C13H14Cl2N2O2RuS in No. 2; r²SCAN+rVV10 shifted to the HSE06 gap; refractive index at 589 nm (at 20° from c): 1.88; refractive index at 589 nm (at 25° from a): 1.95; refractive index at 589 nm (nearly perpendicular to the ac plane): 2.03
AgAl2Au2 in No. 2; r2SCAN; energy of formation: -0.25 eV per atom
GeS4Se4Si3 in No. 44; SevenNet-l3i5+D3(BJ) (machine-learned potential) (remark: doubtful: it relaxed to a cell whose proportions differ from the given one's by over 8%); energy of formation: -0.50 eV per atom
Cs2F6GaNa in No. 166; r2SCAN; volume: 16.9 Å³ per atom
Ca2Pt3Si in No. 194; HSE06; calculated band gap: 0.00 eV
SrGeSe2 in P21/c; r²SCAN+rVV10; volume: 28.1 Å³ per atom
Mg2N3Nb in No. 161; r2SCAN; density: 4.73 g/cm³; energy above competing phases: 256 meV/atom; cohesive energy: 5.02 eV/atom
NaNbS2 in No. 194, at a temperature of 300 K; r2SCAN; median speed (heat carriers along the best direction): 2.8 km/s; median lifetime (heat carriers along the best direction): 11 ps
In2La6NiRh in No. 2; r2SCAN; mean Bader basin volume (La): 27.9 Å³; mean Bader basin volume (Ni): 23.7 Å³; mean Bader basin volume (Rh): 28.4 Å³; mean Bader basin volume (In): 51.7 Å³
Cu2In2Pd in No. 166; PBEsol; energy of formation: -0.14 eV per atom
beta1-AlCu3 in No. 225; HSE06 (remark: without LO-TO splitting); top optical phonon: 281 cm⁻¹
C2Ta3 in No. 166; r2SCAN; reflectance (450 nm): 50 %; reflectance (550 nm): 53 %; reflectance (633 nm): 56 %; reflectance (650 nm): 55 %